First-principles data

Holes in the valence band of Cu2MgSn3S8 in R-3m, #166 was studied in r2SCAN + SOC (remark: The undoped crystal's own electrons and holes change the coefficient by 10 μV/K or more up to 10¹⁸ per cm³ at 600 K and up to 10¹⁹ at 900 K, and the second set's often at heavier doping and lower temperature too. Those values, of which some even have their sign reversed, hang on the gap, and on giving electrons and holes the same relaxation time. r2SCAN usually makes a gap too narrow. HSE06 gives these bands a gap of 1.40 eV), where its thermoelectric power at 600 K and a carrier density of 1e+18 cm⁻³ equals 723 uV/K, its thermoelectric power at 600 K and a carrier density of 1e+19 cm⁻³ equals 577 uV/K, its thermoelectric power at 600 K and a carrier density of 1e+20 cm⁻³ equals 379 uV/K and its thermoelectric power at 600 K and a carrier density of 1e+21 cm⁻³ equals 181 uV/K.